[DFT-r2SCAN] Li2IrPd in R-3m: mass per unit volume = 9.71 g/cm³, signed distance to the hull of all other phases (positive above) = 28 meV/atom, E_coh = 3.91 eV per atom, N(EF) = 0.53 per eV per atom
[DFT-PBE] YCo4P3 in P4/mmm: mass per unit volume = 6.73 g/cm³, E_coh = 5.19 eV per atom, N(EF) = 0.66 per eV per atom
[r2SCAN+rVV10] NaGdCl4 in P-1: mass per unit volume = 3.59 g/cm³, signed distance to the hull of all other phases (positive above) = 8 meV/atom, E_coh = 4.28 eV per atom
[DFT-r2SCAN] Nb2Zn5Ga in I4/mmm: mass per unit volume = 8.12 g/cm³, signed distance to the hull of all other phases (positive above) = -18 meV/atom, E_coh = 3.16 eV per atom, N(EF) = 0.23 per eV per atom
[r2SCAN+rVV10] K4HgP2 in R-3m: mass per unit volume = 2.84 g/cm³, signed distance to the hull of all other phases (positive above) = -51 meV/atom, E_coh = 2.13 eV per atom
[DFT-PBEsol] CrMnSi in P3m1: mass per unit volume = 6.89 g/cm³, N(EF) = 0.97 per eV per atom
[DFT-r2SCAN] α′-AlH3: mass per unit volume = 1.28 g/cm³, signed distance to the hull of all other phases (positive above) = -64 meV/atom, E_coh = 2.71 eV per atom [experiment: AlH3 (R-3c): cohesive energy 2.67 eV per atom; AlH3 (α, R-3c): density 1.477 g/cm³]
[DFT-r2SCAN] SrGe2 in P6/mmm: mass per unit volume = 5.026 g/cm³, mean nearest-neighbour (NN) spacing = 2.847 Å, cell length a = 4.440 Å, lattice constant c = 4.507 Å, avg. NN distance at the Ge site (3 neighbors) = 2.563 Å
[DFT-r2SCAN] Na9Au2Sb4 in R-3m: mass per unit volume = 4.13 g/cm³, signed distance to the hull of all other phases (positive above) = 34 meV/atom, E_coh = 2.30 eV per atom, N(EF) = 0.36 per eV per atom
[r2SCAN+rVV10] LiTiP2Se6 in C2: mass per unit volume = 4.20 g/cm³, E_coh = 3.66 eV per atom
[DFT-PBE] SiC in Cmc21: mass per unit volume = 3.12 g/cm³, signed distance to the hull of all other phases (positive above) = 44 meV/atom, E_coh = 6.37 eV per atom [experiment: SiC (phase not stated): density 3.2 g/cm³ (fibre), cohesive energy 1183 kJ/mol, or 6.13 eV per atom]
[DFT-PBEsol] Li2ClF in P4/mmm: mass per unit volume = 2.242 g/cm³, mean nearest-neighbour (NN) spacing = 2.297 Å, mean bond length at the Cl site for 6-fold coordination = 2.330 Å, mean bond length at the F site for 6-fold coordination = 2.330 Å
[DFT-r2SCAN] La2RhIn8 in P4/mmm, no spin: mass per unit volume = 7.78 g/cm³, E_coh = 3.54 eV per atom, N(EF) = 0.39 per eV per atom
[DFT-r2SCAN] Y3Al in Pm-3m: mass per unit volume = 4.43 g/cm³, E_coh = 4.18 eV per atom, N(EF) = 0.786 per eV per atom
[r2SCAN+rVV10] Li2MgSiTe4 in I-42m: mass per unit volume = 4.00 g/cm³, signed distance to the hull of all other phases (positive above) = 27 meV/atom, E_coh = 3.19 eV per atom
[DFT-r2SCAN] Zr2NSe2 in R-3m: mass per unit volume = 6.01 g/cm³, signed distance to the hull of all other phases (positive above) = 160 meV/atom, E_coh = 5.83 eV per atom, N(EF) = 0.26 per eV per atom